Calculated properties

At the PBEsol+D4 level, MgSe (magnesium selenide) (P4_2/mnm) shows a lowest optical phonon at the zone centre (negative if imaginary) of 17.78 cm⁻¹, a long-wavelength refractive index (mean over directions) of 2.135 and a birefringence (extraordinary less ordinary index) of -0.004. As measured, MgSe (rock salt, Fm-3m) has a refractive index of 2.44 (at 589 nm).
According to r2SCAN+rVV10, amorphous Zn73Sn27 oxide (remark: a learned potential made the glass) has a density of 5.977 g/cm³, a Young's modulus of 102.968 GPa, a mean coordination of the cations of 4.692, a mean bond length of 2.018 Å and a formation energy of -1.619 eV/atom.
According to r2SCAN meta-GGA, NaAgBe2F6 (C2/c) has an electrons per atom (filled shells, Ag 4d) of 10, a band centre from the valence band top (filled shells, Ag 4d) of -0.62 eV, an electrons per atom (filled shells, F 2p) of 5.7 and a band centre from the valence band top (filled shells, F 2p) of -4.03 eV.
According to r2SCAN+U, PdCrSbO6 (P4_2nm) has a mean phonon frequency (Pd) of 274 cm-1, a mean phonon frequency (Cr) of 315 cm-1, a mean phonon frequency (Sb) of 236 cm-1 and a mean phonon frequency (O) of 486 cm-1.
According to r2SCAN meta-GGA, KTl2Zn2F7 (I4/mmm) has an electron mass (in the ab plane) of 0.50 m_e and an electron mass (along c) of 31 m_e.
At the DFT (PBEsol) level, In4AlGaP4Sb2 (P1) (on the lattice of In4AlGaAs4Sb2) shows a lowest optical phonon at the zone centre (negative if imaginary) of 48.92 cm⁻¹.
According to r2SCAN meta-GGA, La2Al7 (C2/m) has a bulk modulus of 71 GPa.
According to PBEsol with the coupling to phonons, Hf4NbN5 (I4/m) has a Sommerfeld coefficient γ of 9.58 mJ/(mol K²).
According to r2SCAN+rVV10, TlSbP2S6 (P2_1) (at 300 K) has a frequency below which heat is carried (50%) of 20 cm-1 and a frequency below which heat is carried (90%) of 54 cm-1.
According to r2SCAN meta-GGA, NaBa2InTe3 (R3m) has a shear modulus of 6 GPa and a Young's modulus of 16 GPa.
According to r2SCAN meta-GGA, BaPd2InSi (P4/nmm) has an elastic constant (C11) of 112 GPa, an elastic constant (C12) of 55.1 GPa, an elastic constant (C13) of 74.8 GPa, an elastic constant (C33) of 98.6 GPa, an elastic constant (C44) of 32.3 GPa and an elastic constant (C66) of 8.4 GPa.
According to r2SCAN meta-GGA, LaCuGaGe (Cmcm) has a resistivity at 300 K of a square wire 8 nm wide in r2SCAN, with any correction for spin-orbit coupling of 43.0 μΩ cm, a Drude lifetime of the electrons at 300 K in r2SCAN, with any correction for spin-orbit coupling of 8.8 fs, a phonon-limited resistivity at 77 K by Ziman's formula in r2SCAN, with any correction for spin-orbit coupling of 5.42 μΩ cm, a plasma energy in r2SCAN, with any correction for spin-orbit coupling of 4.35 eV, a rise of the phonon-limited resistivity with temperature at 300 K in r2SCAN, with any correction for spin-orbit coupling of 0.352 % per K and a ratio of the highest to the lowest resistivity by direction in r2SCAN, with any correction for spin-orbit coupling of 1.76.